DFT results

Calculations on Ba3Fe2O5Te (101) [P4/mmm] (terminated by a half layer of BaTe over O) with DFT-r2SCAN yield a perpendicular relaxation of the outermost tellurium atoms away from the slab's central plane of 0.02 angstrom and a perpendicular relaxation of the outermost barium atoms away from the slab's central plane of -0.29 angstrom.
With DFT-r2SCAN, we obtain for Mg2Pt3Zn intermetallic [Cmmm] a ρλ product along the least favorable axis of 15.3 ×10⁻¹⁶ Ω m².
With DFT-r2SCAN, we obtain for Ra2OsO5(OH) [Cm] a hole eff. mass (b direction) of 6.0 m_e and a mh* along a of 7.6 m_e.
Calculations on spinel ZnGa2O4 with DFT-r2SCAN yield an αe of 1.14, an electron polaron binding energy of 89 meV, a polaronic electron mass of 0.33 m_e, a Fröhlich polaron coupling constant for holes of 3.39, a hole polaron stabilization energy of 276 meV and an average ħω_LO of 78 meV.
Calculations on Hf5ZrFe4 intermetallic [P4/mmm] with DFT-r2SCAN yield a net magnetization of 0.00 μB per atom.
Calculations on La3Pt4Ga2 intermetallic [C2/m] with DFT-r2SCAN yield an optical dielectric constant (real part, 633 nm) of -2.3 and an ε2 at 633 nm of 13.
With DFT-PBEsol, we obtain for NiCuAl intermetallic [Imm2] a compression modulus of 167 GPa.
With DFT-r2SCAN, we obtain for LaZrIn6 [P4/mmm] a hyperbolic bandwidth of 0.00 eV and an average interband ε₂ between 800 and 2500 nm of 37.
With r²SCAN+rVV10, we obtain for the cesium potassium gallium antimonide CsK2GaSb2 [Ibam] a number of electrons in occupied 4p states per Ga atom of 2.1, a number of electrons in occupied 5s states per Sb atom of 1.6, a centre of gravity of the occupied Sb 5s states with respect to the top of the valence band of -8.21 eV, a number of electrons in occupied 5p states per Sb atom of 4.2 and a centre of gravity of the occupied Sb 5p states with respect to the top of the valence band of -1.23 eV.
In experiments on MgTiO3 (R-3), the static permittivity is 16. Calculations on LiNbO3-type MgTiO3 [R3c] with DFT-PBEsol yield a static εr of 23.4.
Calculations on the lanthanum iridium gold arsenide La2Ir4AuAs3 [P-4m2] with DFT-r2SCAN yield a principal EFG component Vzz at the La site of 3.68 ×10²¹ V/m², a η of the EFG at La of 0.49, a La NQCC (absolute value) of 18.3 MHz and a highest La NQR frequency of 3.83 MHz.
With DFT-r2SCAN, we obtain for the (114) facet of vanadium gallium carbide V8GaC4 [C2/m] (terminated by V8GaC4 over V8GaC4) a γ_surf of 3.17 J m⁻².
Calculations on holes in Ba3SiO5 [P-43m] with HSE06 with spin–orbit coupling yield a S (300 K, doping 1e+18 cm⁻³) of 768 uV/K, a S (300 K, doping 1e+19 cm⁻³) of 569 uV/K, a S (300 K, doping 1e+20 cm⁻³) of 372 uV/K and a S (300 K, doping 1e+21 cm⁻³) of 178 uV/K.
With r²SCAN+rVV10, we obtain for C10H10CdI2N10 [P-1] a mean Bader charge on cadmium atoms of 1.00 e, a mean Bader charge on carbon atoms of 0.87 e, a mean Bader charge on nitrogen atoms of -1.13 e, a mean Bader charge on hydrogen atoms of 0.27 e and a mean Bader charge on iodine atoms of -0.55 e.
Calculations on double perovskite Ba2ErNbO6 with r²SCAN shifted to the HSE06 gap yield a threshold energy for direct absorption of 10 per micrometer of 4.93 eV, an optical absorption coefficient for vertical transitions at a wavelength of 589 nm of 0.00 per μm and an ideal solar conversion efficiency of a 0.5 micron thick PV cell without phonon-assisted absorption of 0.0 %.
With r²SCAN+rVV10, we obtain for the copper palladium telluride Cu2PdTe6 [P-31m] a R at λ = 450 nm of 79 %, a R at λ = 550 nm of 82 %, a R at λ = 633 nm of 83 % and a R at λ = 650 nm of 83 %.
Calculations on perovskite KUO3 with DFT-r2SCAN yield a volume of 15.9 Å³/atom.
With SevenNet-l3i5 (machine-learned potential), we obtain for La2Lu2SiGeO [P4/mmm] (2 + 2 superlattice) a formation energy from the elements of -1.45 eV atom⁻¹.
Calculations on Ga(IO3)3 [P63] (at 600 K) with DFT-r2SCAN yield a cutoff frequency for 50% of the phonon heat transport of 35 cm^-1 and a cutoff frequency for 90% of the phonon heat transport of 116 cm^-1.
With DFT-HSE06, we obtain for the (31-1) facet of potassium thallium oxide KTlO [C2/m] (terminated by KTlO over KTlO, from the bulk band edges) a surface ionisation energy of 3.61 eV.
Calculations on Pd3As2S8 [P-3m1] with r²SCAN+rVV10 yield a vib. free energy (50 K) of 41 meV per atom, a vib. free energy (100 K) of 38 meV per atom, a vib. free energy (200 K) of 21 meV per atom, a vib. free energy (298 K) of -5 meV per atom, a vib. free energy (600 K) of -127 meV per atom and a vib. free energy (1000 K) of -346 meV per atom.
With isotropic Eliashberg theory in r²SCAN, we obtain for Nb5Ge [Cmmm] an isotropic Migdal–Eliashberg critical temperature of 2.1 K.
With DFT-r2SCAN, we obtain for Fe5Rh [Cmmm] a mean Bader charge on iron atoms of 0.17 e and a mean Bader charge on rhodium atoms of -0.87 e.
With DFT-r2SCAN, we obtain for ferroselite (FeSe2) (300 K) a median free path of the heat carriers of 48 nm, a median speed of heat-carrying phonons of 3.0 km/s and a κ-weighted median phonon relaxation time of 16 ps.
Calculations on FeCo2Al4 [I4/mmm] with DFT-r2SCAN yield a nearest-neighbour Co–Al distance of 2.46 angstrom and a nearest-neighbour Fe–Al distance of 2.46 angstrom.
With r²SCAN+rVV10, we obtain for Tl2ReBr2Cl4 [I4/mmm] a hole eff. mass (ab plane) of 1.7 m_e.
Calculations on HfZrAu6 intermetallic [C2/m] with DFT-r2SCAN yield a formation energy from the elements of -0.47 eV atom⁻¹.
With DFT-r2SCAN, we obtain for La6SbO12 [R-3] a calculated energy band gap of 0.00 eV.
As measured, VOF2 (phase not stated) has a density of 3.396 g/cm³ (293 K, pycnometry). With r²SCAN+U, we obtain for VOF2 [P1] an energy above the hull (EAH) of 26 meV per atom and a crystal density of 3.50 g cm⁻³.
With DFT-HSE06, we obtain for the strontium zirconium aluminum oxide Sr2ZrAlO6 [Fm-3m] a lowest optical-branch frequency at the BZ center (negative for an imaginary mode) of 78.30 cm^-1.
Calculations on antimony-121 Mössbauer spectra of AgBi2SbO6 [R3] with DFT-r2SCAN yield a Sb IS vs. InSb of 7.22 mm/s, an eQV_zz(Sb) of -1.16 mm/s, a principal EFG component Vzz at the Sb site of 2.66 ×10²¹ V/m² and a η of the EFG at Sb of 0.00.
Calculations on NaGeN (11-21) [P63mc] with DFT-r2SCAN (remark: may be polar) yield a γ_surf of 0.87 J m⁻².